First-principles data

[r2SCAN meta-GGA] Ba2CaMg2 in P21/m: E_above_hull = 64 meV/atom, cohesive energy per atom = 1.93 eV atom⁻¹, total density of states (TDOS) at E_F = 0.69 per eV per atom, unenhanced Sommerfeld coefficient γ = 8.15 mJ/(mol K²), ρ_calc = 2.81 g/cc
[r2SCAN+rVV10] a-SiO2-B2O3-TiO2 (22.5 mol% TiO2 and 18.3 mol% B2O3, balance SiO2) (remark: a learned potential made the glass): phonon entropy at 300 K = 1.78 k_B per atom, ZPVE = 106 meV/atom
[r2SCAN meta-GGA] In1 Pt1 Rh2 in I-4m2, No. 119: E_above_hull = 52 meV/atom, cohesive energy per atom = 5.02 eV atom⁻¹, total density of states (TDOS) at E_F = 0.73 per eV per atom, unenhanced Sommerfeld coefficient γ = 6.88 mJ/(mol K²), ρ_calc = 13.78 g/cc, E_form (SOC) = -0.268 eV atom⁻¹
[r2SCAN meta-GGA] Ir2 Sn2 Y1 in P4/nmm, No. 129: E_above_hull = 84 meV/atom, cohesive energy per atom = 5.56 eV atom⁻¹, total density of states (TDOS) at E_F = 0.51 per eV per atom, unenhanced Sommerfeld coefficient γ = 5.95 mJ/(mol K²), ρ_calc = 11.26 g/cc, E_form (SOC) = -0.564 eV atom⁻¹
[r2SCAN meta-GGA] Mg4 Pt15 Sb1 in P4/mmm, No. 123: E_above_hull = 16 meV/atom, cohesive energy per atom = 5.28 eV atom⁻¹, total density of states (TDOS) at E_F = 0.76 per eV per atom, unenhanced Sommerfeld coefficient γ = 36.0 mJ/(mol K²), ρ_calc = 16.93 g/cc, E_form (SOC) = -0.517 eV atom⁻¹
[r2SCAN meta-GGA] Fe6Ni5Ir in Cmmm: E_above_hull = 38 meV/atom, cohesive energy per atom = 4.96 eV atom⁻¹, total density of states (TDOS) at E_F = 0.71 per eV per atom, unenhanced Sommerfeld coefficient γ = 20.2 mJ/(mol K²), ρ_calc = 9.80 g/cc, E_form (SOC) = -0.095 eV atom⁻¹
[r2SCAN meta-GGA] M'-type GdTaO4: vibrational entropy at 50 K = 8.4 J/(mol K), vibrational entropy at 100 K = 31.8 J/(mol K), vibrational entropy at 200 K = 81.0 J/(mol K), vibrational entropy at 298 K = 122.4 J/(mol K), vibrational entropy at 600 K = 212.4 J/(mol K), vibrational entropy at 1000 K = 285.0 J/(mol K)
[PBEsol+DMFT] Z-phase TaCrN in P4/nmm, (101) surface, 11.1 Å film: coefficient of the T-linear term in the electronic heat capacity = 4.062 mJ/(mol K²)
[r2SCAN meta-GGA] Al4 Ca1 Ge2 Pt1 in R-3m, No. 166: E_above_hull = 0.0 meV/atom, cohesive energy per atom = 4.41 eV atom⁻¹, total density of states (TDOS) at E_F = 0.30 per eV per atom, unenhanced Sommerfeld coefficient γ = 5.60 mJ/(mol K²), ρ_calc = 5.11 g/cc, E_form (SOC) = -0.675 eV atom⁻¹
[r2SCAN+rVV10] A7 P in R-3m, No. 166: vibrational entropy at 50 K = 0.8 J/(mol K), vibrational entropy at 100 K = 4.5 J/(mol K), vibrational entropy at 200 K = 14.3 J/(mol K), vibrational entropy at 298 K = 22.3 J/(mol K), vibrational entropy at 600 K = 38.4 J/(mol K), vibrational entropy at 1000 K = 50.9 J/(mol K) [measured: P (I-43m): standard entropy 41.09 J/(mol K) (solid P4)]
[r2SCAN meta-GGA] H1 Li2 Mg1 Sb1 in P4/mmm, No. 123: E_above_hull = 70 meV/atom, cohesive energy per atom = 2.49 eV atom⁻¹, total density of states (TDOS) at E_F = 0.05 per eV per atom, unenhanced Sommerfeld coefficient γ = 0.65 mJ/(mol K²), ρ_calc = 3.46 g/cc, E_form (SOC) = -0.538 eV atom⁻¹
[PBEsol+DMFT] Co2 Rb1 Se2 in I4/mmm, No. 139, (101) surface plane, film thickness 11.0 Å: coefficient of the T-linear term in the electronic heat capacity = 33.990 mJ/(mol K²)